Simulation summary

crystal	symmetry	method	remark	volumetric elastic modulus [GPa]
CaBPO₅	P3₁21, #152	r2SCAN	-	107
Ag₂P₃O₉	P6₃/mcm, #193	r2SCAN	In frozen waves, with the same functional and other k-points, the mode nearest to the one at 81i cm⁻¹ lies at 66i, so that frequency is doubtful; In frozen waves, with the same functional and other k-points, the mode nearest to the one at 33i cm⁻¹ lies at 23i, so that frequency is doubtful	78